First-principles data

According to r²SCAN+rVV10, cubic Rh(111)/rhombohedral MnTiO3(0001) has a shortest nearest-neighbour distance across the interface of 2.24 angstrom and an interface dipole barrier of 1.87 eV.

At the HSE06 + spin-orbit coupling level, electrons in monoclinic RbH2PO4 in P21/m shows a maximum power factor divided by relaxation time at 300 K of 2.9 ×10¹⁰ W/(m K² s), a maximum power factor divided by relaxation time at 600 K of 8.2 ×10¹⁰ W/(m K² s) and a maximum power factor divided by relaxation time at 900 K of 15 ×10¹⁰ W/(m K² s).

According to r²SCAN+rVV10, TlLa2CuS4 in Cmcm has a cell volume per atom of 26 Å³ per atom.

According to DFT-r2SCAN, O7SnTi2Zn2 in Cmc2_1 has a cell volume per atom of 14 Å³ per atom.

According to r²SCAN with hybrid band edges, the amorphous Nb0.9Mg0.1O1.43N0.61–GaN interface (remark: a learned potential made the glass) has a hole barrier height of 0.01 eV.

At the DFT (LDA) level, CuGaPt2 in Fm-3m shows a ΔE_f of -0.4 eV atom⁻¹.

At the PET-OMat-S (machine-learned potential) level, HgLiN in R3m shows a lowest Γ-point phonon frequency excluding acoustic modes (imaginary reported as negative) of 19.91 cm^-1.

According to r²SCAN+D3(BJ), ordered Sn0.5Ge0.5 in Pmna (uniaxially strained by +2% along [010], zero transverse strain) has a computed band gap of 0.0 eV.

According to r²SCAN-L, ordered Sn1.5Si2.5GeC3 in P3m1 has a density of states N(E) averaged over approximately E_F ± 0.4 eV of 0.126 states/eV per atom.

At the CHGNet 0.3.0 (machine-learned potential) level, the (100) surface of RbCaCl3 in I4/mcm (7.4 Å film) shows a surface energy σ of 0.2 J/m2.

At the DFT-r2SCAN level, a (110)-oriented LaO9Sb3 surface in Cmcm (top layer half a layer of O, then half a layer of Sb, half a layer of O and 2 O) shows a filled surface-state level above E_v of 0.65 eV and a half the trace of the surface stress tensor (tensile positive) of -0.3 N/m.

At the DFT-r2SCAN level, Co3FeNi4 in Amm2 shows a net spin moment of 1.4 μB per atom.